CH3Cl [Cmc21] by HSE06+D3 → unit cell volume (Z = 4) 245.0 Å³, volume per atom 12.25 Å³
Sr3ZnCoO6 [C2/c] by r²SCAN+U → unit cell volume 566.7 Å³, number of formula units Z 4, volume per atom 12.88 Å³
CaPrV2O6 [Pmn21] by PBE+U → unit cell volume (Z = 2) 236.6 Å³
trigonal Al8N3As4Sb [P3m1, No. 156] by r2SCAN → unit cell volume (Z = 1) 293.6 Å³, volume per atom 18.35 Å³
orthorhombic Cs2AuBi [Cmcm, No. 63] by PBEsol → unit cell volume 677.8 Å³, number of atoms in the cell 16
cubic LiTaOsSn [F-43m, No. 216] by r2SCAN → unit cell volume (Z = 4) 252.6 Å³, volume per atom 15.79 Å³
tetragonal Ga2At3 [I41/amd, No. 141] by PET-MAD-S 1.6 (machine-learned potential) → unit cell volume 753.9 Å³, number of atoms in the cell 20
triclinic GaNbMoO7 [P-1, No. 2] by r²SCAN+rVV10 → unit cell volume 447.2 Å³, number of formula units Z 4, volume per atom 11.18 Å³
cubic AlGa3Te4 [Pm-3m, No. 221] by PBEsol → unit cell volume 193.9 Å³, number of formula units Z 1, volume per atom 24.23 Å³
CsLiI2 [P4/nmm] by rev-vdW-DF2 → unit cell volume 331.9 Å³, number of formula units Z 2
NaLiBa2B2S6 [P21/c] by HSE06 → unit cell volume 1172 Å³, number of formula units Z 4
orthorhombic NbWMo2S8 [Pmm2, No. 25] by GFN1-xTB (tight binding) → unit cell volume 205.4 Å³, number of formula units Z 1
hcp platinum [P63/mmc, No. 194] by r2SCAN → unit cell volume (2 atoms) 30.90 Å³, volume per atom 15.45 Å³
rhombohedral ScTaN2 [R3m, No. 160] by PBEsol → unit cell volume (hexagonal axes, Z = 3) 128.6 Å³
monoclinic Y3ONS2 [C2/m, No. 12] by r2SCAN → unit cell volume (28 atoms) 543.5 Å³
orthorhombic CuBiO2 [Pma2, No. 28] by PBEsol → unit cell volume (8 atoms) 130.3 Å³